Computed values

DFT (r2SCAN) gives Mg3In3Sn in P63/m a 5s-projected local density of states at the Fermi level per eV per indium atom of 0.14, a 5p-projected local density of states at the Fermi level per eV per indium atom of 0.43, a 5s-projected local density of states at the Fermi level per eV per tin atom of 0.10 and a 5p-projected local density of states at the Fermi level per eV per tin atom of 0.47. DFT (r2SCAN) gives tetragonal MgCu2Zn4 in I4/mmm a 3d-projected local density of states at the Fermi level per eV per copper atom of 0.081 and a 3d-projected local density of states at the Fermi level per eV per zinc atom of 0.006. DFT (r2SCAN) gives orthorhombic Pd2IrS2 in Ibam a 5d-projected local density of states at the Fermi level per eV per iridium atom of 0.41, a 4d-projected local density of states at the Fermi level per eV per palladium atom of 0.34 and a 3p-projected local density of states at the Fermi level per eV per sulfur atom of 0.26. DFT (r2SCAN) predicts that tetragonal Ta2Pt9In in P4/mmm has a 5d-projected local density of states at the Fermi level per eV per tantalum atom of 1.44, a 5d-projected local density of states at the Fermi level per eV per platinum atom of 0.31, a 5s-projected local density of states at the Fermi level per eV per indium atom of 0.011 and a 5p-projected local density of states at the Fermi level per eV per indium atom of 0.55. r2SCAN+rVV10 predicts that orthorhombic Si2Se in Cmcm has a 3p-projected local density of states at the Fermi level per eV per silicon atom of 0.010 and a 4p-projected local density of states at the Fermi level per eV per selenium atom of 0.012. DFT (r2SCAN) gives SnGeS2 in Pmm2 a 5s-projected local density of states at the Fermi level per eV per tin atom of 0.017, a 5p-projected local density of states at the Fermi level per eV per tin atom of 0.021, a 4s-projected local density of states at the Fermi level per eV per germanium atom of 0.001, a 4p-projected local density of states at the Fermi level per eV per germanium atom of 0.014 and a 3p-projected local density of states at the Fermi level per eV per sulfur atom of 0.013. DFT (r2SCAN) gives tetragonal BaNi4Au8 in I4/mmm a 5d-projected local density of states at the Fermi level per eV per barium atom of 0.22, a 3d-projected local density of states at the Fermi level per eV per nickel atom of 1.01 and a 5d-projected local density of states at the Fermi level per eV per gold atom of 0.098. DFT (r2SCAN) gives Sr6Ca7 in R-3m a 4d-projected local density of states at the Fermi level per eV per strontium atom of 0.52 and a 3d-projected local density of states at the Fermi level per eV per calcium atom of 0.39. DFT (r2SCAN) predicts that orthorhombic Cr2RhIr5 in Amm2 has a 3d-projected local density of states at the Fermi level per eV per chromium atom of 0.97, a 4d-projected local density of states at the Fermi level per eV per rhodium atom of 0.66 and a 5d-projected local density of states at the Fermi level per eV per iridium atom of 0.59. DFT (r2SCAN) gives U2Ta3Ge4 in Pnma a 6d-projected local density of states at the Fermi level per eV per uranium atom of 0.24, a 5f-projected local density of states at the Fermi level per eV per uranium atom of 1.60, a 5d-projected local density of states at the Fermi level per eV per tantalum atom of 0.42, a 4s-projected local density of states at the Fermi level per eV per germanium atom of 0.007 and a 4p-projected local density of states at the Fermi level per eV per germanium atom of 0.079. DFT (r2SCAN) predicts that trigonal Ba3GaSn2O9 in P-3m1 has a 5d-projected local density of states at the Fermi level per eV per barium atom of 0.032, a 4s-projected local density of states at the Fermi level per eV per gallium atom of 0.00, a 4p-projected local density of states at the Fermi level per eV per gallium atom of 0.008, a 5s-projected local density of states at the Fermi level per eV per tin atom of 0.00, a 5p-projected local density of states at the Fermi level per eV per tin atom of 0.009 and a 2p-projected local density of states at the Fermi level per eV per oxygen atom of 0.66. DFT (r2SCAN) gives monoclinic La3Mg3Co2 in C2/m a 5d-projected local density of states at the Fermi level per eV per lanthanum atom of 0.91, a 4f-projected local density of states at the Fermi level per eV per lanthanum atom of 0.078 and a 3d-projected local density of states at the Fermi level per eV per cobalt atom of 0.59. DFT (r2SCAN) predicts that orthorhombic MnCoNi14 in Amm2 has a 3d-projected local density of states at the Fermi level per eV per manganese atom of 0.25, a 3d-projected local density of states at the Fermi level per eV per cobalt atom of 0.97 and a 3d-projected local density of states at the Fermi level per eV per nickel atom of 0.98. DFT (r2SCAN) predicts that monoclinic Y6BiAs3S2 in C2/m has a 4d-projected local density of states at the Fermi level per eV per yttrium atom of 0.45, a 6s-projected local density of states at the Fermi level per eV per bismuth atom of 0.003, a 6p-projected local density of states at the Fermi level per eV per bismuth atom of 0.12, a 4s-projected local density of states at the Fermi level per eV per arsenic atom of 0.003, a 4p-projected local density of states at the Fermi level per eV per arsenic atom of 0.070 and a 3p-projected local density of states at the Fermi level per eV per sulfur atom of 0.054. DFT (r2SCAN) predicts that Zr5CP3 in P63/mcm has a 4d-projected local density of states at the Fermi level per eV per zirconium atom of 0.76, a 2p-projected local density of states at the Fermi level per eV per carbon atom of 0.18 and a 3p-projected local density of states at the Fermi level per eV per phosphorus atom of 0.13. r2SCAN+rVV10 predicts that hexagonal La2Tc2Cl in P63/mmc has a 5d-projected local density of states at the Fermi level per eV per lanthanum atom of 0.53, a 4f-projected local density of states at the Fermi level per eV per lanthanum atom of 0.046, a 4d-projected local density of states at the Fermi level per eV per technetium atom of 0.32 and a 3p-projected local density of states at the Fermi level per eV per chlorine atom of 0.017. DFT (r2SCAN) predicts that orthorhombic Ca2Co2AlC in Immm has a 3d-projected local density of states at the Fermi level per eV per calcium atom of 0.18, a 3d-projected local density of states at the Fermi level per eV per cobalt atom of 0.69, a 3p-projected local density of states at the Fermi level per eV per aluminum atom of 0.50 and a 2p-projected local density of states at the Fermi level per eV per carbon atom of 0.27. DFT (r2SCAN) gives orthorhombic CaCoRu2B2 in Cmmm a 3d-projected local density of states at the Fermi level per eV per calcium atom of 0.14, a 3d-projected local density of states at the Fermi level per eV per cobalt atom of 0.86, a 4d-projected local density of states at the Fermi level per eV per ruthenium atom of 0.73 and a 2p-projected local density of states at the Fermi level per eV per boron atom of 0.14. r2SCAN+rVV10 predicts that rhombohedral RbCd4As3 in R-3m has a 4d-projected local density of states at the Fermi level per eV per cadmium atom of 0.001, a 4s-projected local density of states at the Fermi level per eV per arsenic atom of 0.00 and a 4p-projected local density of states at the Fermi level per eV per arsenic atom of 0.029. DFT (r2SCAN) predicts that orthorhombic Y2Fe5B4 in Fmmm has a 4d-projected local density of states at the Fermi level per eV per yttrium atom of 0.28, a 3d-projected local density of states at the Fermi level per eV per iron atom of 0.40 and a 2p-projected local density of states at the Fermi level per eV per boron atom of 0.082. DFT (r2SCAN) gives Sr2Pd4InAs3 in P-4m2 a 4d-projected local density of states at the Fermi level per eV per strontium atom of 0.41, a 4d-projected local density of states at the Fermi level per eV per palladium atom of 0.42, a 5s-projected local density of states at the Fermi level per eV per indium atom of 0.099, a 5p-projected local density of states at the Fermi level per eV per indium atom of 0.45, a 4s-projected local density of states at the Fermi level per eV per arsenic atom of 0.050 and a 4p-projected local density of states at the Fermi level per eV per arsenic atom of 0.61. DFT (r2SCAN) predicts that hexagonal ZrRhAl in P-62m has a 4d-projected local density of states at the Fermi level per eV per zirconium atom of 0.63, a 4d-projected local density of states at the Fermi level per eV per rhodium atom of 0.39 and a 3p-projected local density of states at the Fermi level per eV per aluminum atom of 0.48. DFT (r2SCAN) gives UAs in R-3m a 6d-projected local density of states at the Fermi level per eV per uranium atom of 0.29, a 5f-projected local density of states at the Fermi level per eV per uranium atom of 0.81, a 4s-projected local density of states at the Fermi level per eV per arsenic atom of 0.001 and a 4p-projected local density of states at the Fermi level per eV per arsenic atom of 0.042. DFT (r2SCAN) predicts that monoclinic La2YB10O19 in C2 has a 5d-projected local density of states at the Fermi level per eV per lanthanum atom of 0.16, a 4f-projected local density of states at the Fermi level per eV per lanthanum atom of 1.91, a 4d-projected local density of states at the Fermi level per eV per yttrium atom of 1.15, a 2p-projected local density of states at the Fermi level per eV per boron atom of 0.011 and a 2p-projected local density of states at the Fermi level per eV per oxygen atom of 0.007.